Calculated properties

Mg2Rh3Ge (space group Cmmm) | r2SCAN | energy above the convex hull 8 meV per atom | cohesive energy of the solid 4.59 eV/atom | DOS(EF) 0.22 per eV per atom | unrenormalized Sommerfeld coefficient γ0 3.06 mJ/(mol K²) | mass density 8.37 g/cm³
AuCoS2 (space group C2/c) | PBEsol+DMFT | γel 0.940 mJ/(mol K²)
Mn2Pd6Pt (space group C2/m) | r2SCAN | energy above the convex hull 12 meV per atom | cohesive energy of the solid 4.42 eV/atom | DOS(EF) 0.84 per eV per atom | unrenormalized Sommerfeld coefficient γ0 17.82 mJ/(mol K²) | mass density 11.69 g/cm³ | formation energy per atom including spin-orbit coupling -0.336 eV/atom
BiSc(BO3)2 (space group R-3) | r2SCAN | vib. entropy (50 K) 14 J/(mol K) | vib. entropy (100 K) 48 J/(mol K) | vib. entropy (200 K) 117 J/(mol K) | vib. entropy (298 K) 176 J/(mol K) | vib. entropy (600 K) 309 J/(mol K) | vib. entropy (1000 K) 424 J/(mol K)
PdNiP (space group P4/nmm), (100) surface, 3.6 Å film | PBEsol+DMFT | γel 5.457 mJ/(mol K²)
TiVO3 (space group R-3) | r²SCAN+U | Cv (T = 50 K) 6.0 J/(mol K) | Cv (T = 100 K) 29.0 J/(mol K) | Cv (T = 200 K) 71.5 J/(mol K) | Cv (T = 298 K) 94.0 J/(mol K) | Cv (T = 600 K) 115.5 J/(mol K) | Cv (T = 1000 K) 121.0 J/(mol K)
ordered Ga0.25Al0.75P0.25Sb0.75 (space group Pm) | PBEsol | lowest zone-center optical phonon frequency (negative if imaginary) 53.10 cm⁻¹ | average linear CTE at 300 K 4.691 10⁻⁶/K | average Grüneisen parameter at 300 K 0.592 | molar heat capacity at constant pressure and 300 K 45.36 J/(mol K) | entropy at 298.15 K 63.02 J/(mol K)
ordered Hf0.5Zr0.5NbSn (space group Fmm2) | PBEsol+DMFT | γel 4.536 mJ/(mol K²)
Co2Pd2Pt3 (space group C2/m) | r2SCAN | energy above the convex hull 33 meV per atom | cohesive energy of the solid 5.04 eV/atom | DOS(EF) 0.76 per eV per atom | unrenormalized Sommerfeld coefficient γ0 12.60 mJ/(mol K²) | mass density 15.35 g/cm³ | formation energy per atom including spin-orbit coupling -0.078 eV/atom
Nb6Mo5Pt (space group Immm) | r2SCAN | energy above the convex hull 4 meV per atom | cohesive energy of the solid 6.27 eV/atom | DOS(EF) 0.47 per eV per atom | unrenormalized Sommerfeld coefficient γ0 13.3 mJ/(mol K²) | mass density 10.24 g/cm³ | formation energy per atom including spin-orbit coupling -0.233 eV/atom
NiAgIn4 (space group P4/mmm) | PBEsol+DMFT | γel 5.640 mJ/(mol K²)
La2MgRh4As3 (space group P-4m2) | r2SCAN | energy above the convex hull 41 meV per atom | cohesive energy of the solid 5.00 eV/atom | DOS(EF) 0.43 per eV per atom | unrenormalized Sommerfeld coefficient γ0 10.1 mJ/(mol K²) | mass density 8.35 g/cm³
MnPd5 (space group P-62m) | r2SCAN | energy above the convex hull 30 meV per atom | cohesive energy of the solid 4.19 eV/atom | DOS(EF) 0.76 per eV per atom | unrenormalized Sommerfeld coefficient γ0 10.68 mJ/(mol K²) | mass density 10.86 g/cm³
Zr3CrAl2C2 (space group P3m1) | PBEsol+DMFT | γel 16.224 mJ/(mol K²)
LaRh2Si2 (space group P4/nmm) | r2SCAN | energy above the convex hull 46 meV per atom | cohesive energy of the solid 5.91 eV/atom | DOS(EF) 0.60 per eV per atom | unrenormalized Sommerfeld coefficient γ0 7.10 mJ/(mol K²) | mass density 7.59 g/cm³
Mg3Zr12Zn (space group P4/mmm) | r2SCAN | energy above the convex hull 55 meV per atom | cohesive energy of the solid 4.67 eV/atom | DOS(EF) 0.90 per eV per atom | unrenormalized Sommerfeld coefficient γ0 33.9 mJ/(mol K²) | mass density 5.82 g/cm³
Ba2InP2 (space group Cmc21) | r²SCAN+rVV10 | energy above the convex hull 104 meV per atom | cohesive energy of the solid 3.84 eV/atom | DOS(EF) 0.22 per eV per atom | unrenormalized Sommerfeld coefficient γ0 2.55 mJ/(mol K²) | mass density 4.71 g/cm³
YRuSi (0 1 0) surface (space group Pnma), 4.3 Å film | PBEsol+DMFT | γel 4.551 mJ/(mol K²)
AlCr4Se8 (space group F-43m) | r2SCAN | vib. entropy (50 K) 48 J/(mol K) | vib. entropy (100 K) 147 J/(mol K) | vib. entropy (200 K) 316 J/(mol K) | vib. entropy (298 K) 432 J/(mol K) | vib. entropy (600 K) 650 J/(mol K) | vib. entropy (1000 K) 814 J/(mol K)
IrPt2CoAl4 (space group Cmmm) | PBEsol+DMFT | γel 7.064 mJ/(mol K²)
V6SbP (space group P4222) | PBEsol+DMFT at 600 K with a fixed double counting | share of the density of states projected onto magnetic ions at the poorer gap edge in dynamical mean-field theory (0 if there is no gap or a wide band sets it) 0.00 % | electronic heat capacity coefficient by DMFT 22.4 mJ/(mol K²)
ordered In0.2Ga0.8Sb (space group R3m) | r²SCAN+rVV10 | vib. entropy (50 K) 13.6 J/(mol K) | vib. entropy (100 K) 32.4 J/(mol K) | vib. entropy (200 K) 60.6 J/(mol K) | vib. entropy (298 K) 79.2 J/(mol K) | vib. entropy (600 K) 113.2 J/(mol K) | vib. entropy (1000 K) 138.4 J/(mol K)
Ca3Ir2Al2 (space group Pbcm) | r2SCAN | energy above the convex hull 30 meV per atom | cohesive energy of the solid 4.57 eV/atom | DOS(EF) 0.42 per eV per atom | unrenormalized Sommerfeld coefficient γ0 7.00 mJ/(mol K²) | mass density 5.89 g/cm³ | formation energy per atom including spin-orbit coupling -0.600 eV/atom
ScAgAuAl (space group F-43m) | r2SCAN | energy above the convex hull 62 meV per atom | cohesive energy of the solid 4.03 eV/atom | DOS(EF) 0.37 per eV per atom | unrenormalized Sommerfeld coefficient γ0 3.52 mJ/(mol K²) | mass density 8.93 g/cm³ | formation energy per atom including spin-orbit coupling -0.573 eV/atom